First-principles data

[r2SCAN+rVV10] CeAgBiS4 (Imma): energy above the hull (EAH) = 53 meV per atom, atomization energy per atom = 4.22 eV/atom, ρ = 5.35 g cm⁻³, SOC-corrected formation energy = -0.975 eV/atom
[r2SCAN+U] Co2Ge3O8 (C2/m): energy above the hull (EAH) = 44 meV per atom, ρ = 5.66 g cm⁻³; vs measured: Co2Ge3O8 (ordered spinel, P4332): density = 5.51 g/cm³ (X-ray density)
[r²SCAN] HoErAg2Se4 (Cmm2) (remark: 4f levels left out): energy above the hull (EAH) = 0.0 meV per atom, ρ = 7.46 g cm⁻³
[r2SCAN+rVV10] HgAl2Po4 (I-4): energy above the hull (EAH) = 0.0 meV per atom, atomization energy per atom = 2.80 eV/atom, ρ = 7.41 g cm⁻³, SOC-corrected formation energy = -0.138 eV/atom
[r2SCAN+rVV10] Rb2PaCl4F2 (C2/m): energy above the hull (EAH) = 18 meV per atom, atomization energy per atom = 4.56 eV/atom, ρ = 4.03 g cm⁻³, SOC-corrected formation energy = -2.832 eV/atom
[r2SCAN+rVV10] C18H26N2O20Yb2 (P-1): energy above the hull (EAH) = 115 meV per atom, atomization energy per atom = 4.90 eV/atom, ρ = 2.39 g cm⁻³, SOC-corrected formation energy = -0.921 eV/atom
[r2SCAN+U] PbCu2(SeO3)2Br2 (Cmcm): energy above the hull (EAH) = 0.0 meV per atom, ρ = 5.35 g cm⁻³, SOC-corrected formation energy = -0.900 eV/atom
[r2SCAN+U+rVV10] Na3Tl3NiBr8 (R-3m): energy above the hull (EAH) = 53 meV per atom, ρ = 4.92 g cm⁻³, SOC-corrected formation energy = -1.146 eV/atom
[r²SCAN] SrSnWO6 (P-31c): energy above the hull (EAH) = 128 meV per atom, atomization energy per atom = 5.76 eV/atom, ρ = 6.19 g cm⁻³, SOC-corrected formation energy = -2.414 eV/atom
[r²SCAN] RaFe2S3 (Amm2): energy above the hull (EAH) = 0.0 meV per atom, atomization energy per atom = 4.50 eV/atom, ρ = 5.16 g cm⁻³, SOC-corrected formation energy = -1.222 eV/atom
[r2SCAN+rVV10] GaTeSe2 (P1): energy above the hull (EAH) = 98 meV per atom, atomization energy per atom = 3.08 eV/atom, ρ = 4.96 g cm⁻³, SOC-corrected formation energy = -0.346 eV/atom
[r2SCAN+U] KNaFeO3 (C2/c): energy above the hull (EAH) = 0.0 meV per atom, ρ = 3.40 g cm⁻³